With r2SCAN+rVV10 with HSE06 band edges, we obtain for Ag on Sn's site in Ag2SnTeS2 [Imm2] (in the growth that favours it most) (remark: further charges may be stable) a formation energy with Fermi level at valence band top (charge +2) of 2.37 eV, a formation energy with Fermi level at valence band top (charge +1) of 1.90 eV, a formation energy with Fermi level at valence band top (charge -1) of 1.94 eV, a formation energy with Fermi level at valence band top (charge -2) of 2.71 eV and a formation energy with Fermi level at valence band top (charge -3) of 3.98 eV.